Computed values

formula	space group	case	method	remark	result
Ta$_{4}$Ru$_{2}$NiAl$_{9}$	P4mm	-	PET-OMat-S (machine-learned potential)	-	G$_{VRH}$ 55.58 GPa; VRH Young's modulus 148.4 GPa; C$_{11}$ 203.6 GPa; C$_{12}$ 124.2 GPa; C$_{13}$ 124.9 GPa; C$_{33}$ 191.7 GPa
Be$_{6}$BPO$_{4}$N$_{4}$	Pmn2$_{1}$	-	r²SCAN+rVV10	-	modulus of rigidity 200 GPa; modulus of elasticity 474 GPa
HfZrIr$_{2}$As$_{2}$	Pm	-	r2SCAN	-	heat of formation -1.03 eV/atom
Ba$_{2}$CeCdS$_{5}$	Cmc2$_{1}$	-	HSE06	-	calculated electronic band gap 1.92 eV
Mo$_{6}$NiGa	Pm$\bar{3}$	-	SevenNet-0 (machine-learned potential)	-	G$_{VRH}$ 93.41 GPa; VRH Young's modulus 249.4 GPa; C$_{11}$ 455.2 GPa; C$_{12}$ 150.6 GPa; C$_{44}$ 66.60 GPa; Poisson's ratio (Voigt–Reuss–Hill average) 0.335
PtIn$_{4}$Ga	I4$_{1}$/amd	-	r2SCAN	-	reflectance at a wavelength of 450 nm 76 %; reflectance at a wavelength of 550 nm 72 %; reflectance at a wavelength of 633 nm 69 %; reflectance at a wavelength of 650 nm 67 %
PbSe$_{2}$	Pa$\bar{3}$	O$_{Se}$ center, in the growth limit that most favours this defect	r²SCAN+rVV10 with HSE06 band edges	further charges may be stable	charge-state -2 formation energy (E$_{F}$ at the VB maximum) -0.09 eV
γ-TeO2	P212121	interstitial Li	r²SCAN with HSE06 band edges	further charges may be stable	zero-phonon line (ZPL) for hole capture at q = 0 3.33 eV; Franck–Condon shift for hole capture at charge 0 1.64 eV; ⟨ħω⟩ (h⁺ capture, initial q = 0) 46 meV; lower bound on the electron–phonon coupling strength (Huang–Rhys S) for hole capture at defect charge 0 36.0; ΔE$_{b}$ (classical, nonradiative hole capture, q = 0) 0.43 eV; emission peak energy for radiative hole capture in charge state 0 1.69 eV
HoCr2Si2	I4/mmm	-	r2SCAN	-	zz component of the Cr electric-field-gradient tensor in its principal axis system 2.19 ×10²¹ V/m²; asymmetry parameter of the electric field gradient at Cr 0.00; magnitude of the Cr quadrupole coupling constant 7.93 MHz; highest nuclear quadrupole resonance frequency of chromium 3.96 MHz; zz component of the Si electric-field-gradient tensor in its principal axis system 1.77 ×10²¹ V/m²; asymmetry parameter of the electric field gradient at Si 0.00
ScMnAl	Imma	-	r2SCAN	-	modulus of rigidity 66.0 GPa; modulus of elasticity 155 GPa; ν 0.18; crystal density 3.99 g/cc; bulk modulus B 80.1 GPa; elastic anisotropy index Aᵁ 0.04
W2Ti2CuAl3	P4mm	-	HSE12s+SOC	-	calculated electronic band gap 0.00 eV
Lu$_{2}$CrO$_{6}$	I$\bar{4}$2m	[110], [001] shear strain component = +4.5%	PBEsol	-	lowest zone-centre optic mode frequency (negative when imaginary) 71.25 cm^-1; one-third of the trace of the high-frequency dielectric tensor 4.694; long-wavelength index of refraction (isotropic average) 2.167